| compound | space group | theory | result |
|---|---|---|---|
| CsCuO | P4/mmm | r²SCAN | unit cell volume (Z = 1) 71.19 Å³; volume per atom 23.73 Å³ |
| NiSn | Pm-3m | DFT-LDA | unit-cell volume 30.41 Å³; number of atoms in the cell 2 |